HSE gives MgNb2Rh3 in P4/mmm a lowest Γ-point phonon frequency excluding acoustic modes (imaginary reported as negative) of 84.39 cm^-1. HSE gives Cu2SrTe2 in P-3m1 a cell length a of 4.470 Å, a length of lattice vector c of 7.482 Å, a crystallographic density D_x of 6.028 g cm⁻³ and a mean NN distance of 2.789 Å. r²SCAN+rVV10 gives Tl5AsS4Cl2 in Amm2 an effective mass of electrons of 0.41 m_0. mBEEF predicts that Ta2Nb3N5 in P-6m2 has an E_f of -1.2 eV atom⁻¹.